Calculated properties

crystal; symmetry; case; theory; calculated band gap [eV]
intermetallic TaNbPd; No. 129; -; HSE06; 0.00
magnesium zinc beryllium telluride MgZn2Be3Te6; No. 122; start: r²SCAN; GW (G0W0 from r²SCAN); 3.30
copper scandium selenide CuSc5Se4; No. 87; -; r²SCAN; 0.00
Cl4CsH2Rb; No. 97; under an applied pressure of 1 GPa; HSE06; 6.82
intermetallic ZnIn2Ga2; No. 166; -; r²SCAN; 0.00
Mo3Se4Te2; No. 156; -; HSE06; 0.87
BaAl2Si2; I4/mmm; -; r²SCAN; 0.00
K4O4Po; No. 2; -; r²SCAN; 2.29
FeI3; P-31m; -; rVV10; 0.00
hexagonal lanthanum oxysulfide; No. 164; +4.5% (0001) biaxial strain, out-of-plane dimension fixed; LDA; 2.75
Ag3Al5Se9; Pna21; -; HSE06; 2.42
barium osmium oxide Ba2Os3O8; No. 12; -; v2-sregTM; 0.00